DFT results

Crystal & Symmetry & System & Method & Remark & Result \\
\hline
BaCaCrF7 & P21/c & - & HSE06 hybrid DFT & without scattering by spins & HSE06 lattice thermal conductivity in the a direction at 300 K from the phonon BTE 0.87 W/mK; κL along b at 300 K (BTE, HSE06) 0.99 W/mK; κL along c at 300 K (HSE06, phonon BTE) 1.06 W/mK; κL,avg (300 K, isotopically pure, BTE, HSE06) 0.97 W/mK; lattice thermal conductivity along the most conductive direction at 300 K from the Boltzmann transport equation with HSE06 1.08 W/mK \\
sodium osmium oxide (Na3OsO4) & P2/c & - & r2SCAN meta-GGA & - & m*h,∥c 3.0 m_e; effective hole mass parallel to b 22 m_e; hole effective mass perpendicular to the bc plane 23 m_e \\
dolomite-type SrSn(BO3)2 & R-3 & (10-17) surface & r2SCAN meta-GGA & - & surface energy 0.96 J/m2 \\
intermetallic LaCuSn & P63/mmc & - & HSE06+SOC & - & intrinsic S at T = 600 K (DOS scattering model) 13 μV K⁻¹; intrinsic S at T = 900 K (DOS scattering model) 23 μV K⁻¹ \\
cadmium bismuth antimonide (CdBiSb) & P1 & - & r²SCAN+rVV10 & - & elastic constant C11 87.1 GPa; elastic constant C12 44.6 GPa; elastic constant C13 42.3 GPa; elastic constant C22 76.9 GPa; elastic constant C23 47.8 GPa; elastic constant C33 80.6 GPa \\
Pnma strontium zirconate (001) covered by Pm-3m Ni3Ge (110) & - & - & r²SCAN+rVV10 & this method failed a lab check: work of separation & work of separation (WoS) 2.13 J/m2 \\
KV2Mo2O8(AsO4) & P1 & - & HSE06 hybrid DFT & - & calculated bandgap 2.73 eV \\
amorphous Ge29Sb7Te64 & - & - & r²SCAN+rVV10 & a learned potential made the glass & vibrational specific heat (harmonic, T = 100 K) 0.180 J g⁻¹ K⁻¹; vibrational specific heat (harmonic, T = 150 K) 0.201 J g⁻¹ K⁻¹; vibrational specific heat (harmonic, T = 200 K) 0.211 J g⁻¹ K⁻¹; vibrational specific heat (harmonic, T = 250 K) 0.215 J g⁻¹ K⁻¹; vibrational specific heat (harmonic, T = 300 K) 0.218 J g⁻¹ K⁻¹; vibrational specific heat (harmonic, T = 400 K) 0.221 J g⁻¹ K⁻¹ \\
nickel vanadium telluride (NiVTe) & P-3m1 & - & r²SCAN+SOC & - & local orbital moment on V for spin quantisation along the c axis -0.005 μ_B \\
BaTe & Pm-3m & - & GW (G0W0@r²SCAN) & - & calculated smallest direct band-gap energy Eg,dir 2.22 eV; VBM quasiparticle weight Z 0.78; Z factor at the conduction band edge 0.80; calculated Eg^SOC 1.92 eV; calculated spin-orbit-corrected direct band-gap energy 2.05 eV \\
TbFeO3 & Pnma & - & r²SCAN+U & - & mean vibrational wavenumber of the Tb sublattice 132 cm-1; mean vibrational wavenumber of the Fe sublattice 260 cm-1; mean vibrational wavenumber of the O sublattice 417 cm-1 \\
F-43m gallium arsenide (110)/Cm ScAl3N4 (010) [wurtzite (11-20)] interface & - & - & r²SCAN+rVV10 with HSE06 band edges & - & valence band discontinuity ΔEv (positive if higher in the film) 2.05 eV; conduction band discontinuity ΔEc (positive if higher in the film) -1.68 eV \\